First-principles data

Au4InGaAl2S8 in Amm2 / HSE06 / density ρ 6.131 g/cm^3 / average nearest-neighbour interatomic distance 2.336 Å / length of lattice vector a 7.678 Å / unit-cell parameter b 7.663 Å / unit-cell edge length c 11.81 Å / Au-site bond length averaged over the 4 nearest neighbours 2.520 Å
PdIn6 in P4/mmm / r²SCAN (remark: elastically unstable) / density ρ 7.69 g/cm^3
Ca3CoO6Zn in Cc, No. 9 / r2SCAN+U / density ρ 4.22 g/cm^3 / decomposition energy (negative if stable) 97 meV/atom
Ge3Ho3Pd in C2/m, No. 12 / r²SCAN / density ρ 9.28 g/cm^3 / decomposition energy (negative if stable) 3 meV/atom / electronic DOS g(EF) 0.40 per eV per atom